Calculated properties

GGA-PBE run on orthorhombic FeNiSi [Pnma, #62] finished: energy change from FM to the most stable non-FM ordering = 42 meV per magnetic atom
r²SCAN+U run on monoclinic Fe7O12Ti [Cm, #8] finished: energy change from FM to the most stable non-FM ordering = -131 meV per magnetic atom
r²SCAN+U run on rhombohedral F6SiV [R-3, #148] (remark: the magnetic order is undecided) finished: energy change from FM to the most stable non-FM ordering = 0.0 meV per magnetic atom
r²SCAN+U run on tetragonal iron(II) oxide [P42/mmc, #131] finished: energy change from FM to the most stable non-FM ordering = -75 meV per magnetic atom
r²SCAN+U run on triclinic MgO6V3 [P1, #1] finished: energy change from FM to the most stable non-FM ordering = 8 meV per magnetic atom
r²SCAN+U run on orthorhombic chromium borate [Pnma, #62] finished: energy change from FM to the most stable non-FM ordering = -1 meV per magnetic atom
r²SCAN run on orthorhombic Fe2N3Sr [Cmc21, #36] finished: energy change from FM to the most stable non-FM ordering = -356 meV per magnetic atom
r²SCAN run on rhombohedral As2Mn2Sr3Te2 [R-3m, #166] finished: energy change from FM to the most stable non-FM ordering = -243 meV per magnetic atom
r²SCAN run on orthorhombic HMn2P2Rb [Cmcm, #63] finished: energy change from FM to the most stable non-FM ordering = -524 meV per magnetic atom
r²SCAN run on orthorhombic Fe6NRh2 [Cmmm, #65] finished: energy change from FM to the most stable non-FM ordering = 26 meV per magnetic atom
r²SCAN run on orthorhombic LiNiPd2 [Cmmm, #65] finished: energy change from FM to the most stable non-FM ordering = 33 meV per magnetic atom
r²SCAN run on tetragonal B4FeNiTa4 [P4/mnc, #128] finished: energy change from FM to the most stable non-FM ordering = -54 meV per magnetic atom